BaPbFeNbO6 (space group F-43m) by SCAN0 → unit cell volume 511.0 Å³, number of formula units Z 4
TaWC2 (tantalum tungsten carbide) (space group P-3m1) by DFT-PBEsol → cell volume 43.60 Å³, number of atoms in the cell 4
LaYSn2 intermetallic (space group Amm2) by DFT-r2SCAN → cell volume (8 atoms) 240.0 Å³
TaFe2 intermetallic (space group Fd-3m) by DFT-PBEsol → unit-cell volume 301.4 Å³, number of formula units Z 8
half-Heusler HfPtSn by r²SCAN+rVV10 → volume of the unit cell (12 atoms) 252.8 Å³
2H-GaSb by r²SCAN+rVV10 → volume of the unit cell 113.8 Å³, number of atoms in the cell 4, volume per atom 28.44 Å³
TaTeSe (space group P6_3mc) by r²SCAN+D4 → volume of the conventional unit cell (6 atoms) 151.6 Å³
RhSn2 intermetallic (space group Fm-3m) by DFT-r2SCAN → cell volume 256.2 Å³, number of formula units Z 4, volume per atom 21.35 Å³
K2HfO3 (potassium hafnium oxide) (space group Cmcm) by DFT-r2SCAN → cell volume V (Z = 4) 425.0 Å³, volume per atom 17.71 Å³
AuBi2 (space group Pa-3) by DFT-r2SCAN → unit cell volume 339.4 Å³, number of atoms in the cell 12, volume per atom 28.28 Å³
Sc2TaCo intermetallic (space group Imm2) by DFT-r2SCAN → cell volume (8 atoms) 145.3 Å³
Ca2Mg4NiSe7 (calcium magnesium nickel selenide) (space group R-3m) by DFT-r2SCAN → unit cell volume (hexagonal axes, Z = 3) 900.1 Å³, volume per atom 21.43 Å³
HfO(C2O4) (space group I-4m2) by r²SCAN+rVV10 → conventional cell volume (Z = 2) 179.2 Å³, volume per atom 11.20 Å³
MnRh2In5 intermetallic (space group P-1) by DFT-PBE → cell volume V 314.7 Å³, number of atoms in the cell 16
ZrMn2SiC (space group Cmcm) by DFT-r2SCAN → unit cell volume 256.6 Å³, number of atoms in the cell 20
NiBe (space group Pm-3m) by DFT-r2SCAN → unit cell volume (Z = 1) 17.34 Å³
LaY3HfZr3O14 (space group R-3m) by DFT-r2SCAN → cell volume V (hexagonal axes, Z = 3) 884.3 Å³
MgO (magnesium oxide) (space group Pm-3m) by DFT-r2SCAN → cell volume V 18.06 Å³, number of formula units Z 1
cinnabar (HgS) by DFT-r2SCAN → unit cell volume (6 atoms) 152.0 Å³
MgIrZn2 (space group Fmmm) by TM → cell volume V (16 atoms) 225.6 Å³
Zr3Ti2Ag intermetallic (space group P4/mmm) by r²SCAN+SOC → volume of the unit cell 121.1 Å³, number of atoms in the cell 6, volume per atom 20.19 Å³
Li2SiSe3 (space group Imm2) by DFT-r2SCAN → unit-cell volume (Z = 2) 272.5 Å³
Ti2WB2C2 (space group P-6m2) by r²SCAN+rVV10 → cell volume (Z = 1) 67.76 Å³
NaSb (sodium antimonide) (space group P6_3/mmc) by DFT-PBEsol → volume of the conventional unit cell 143.0 Å³, number of formula units Z 2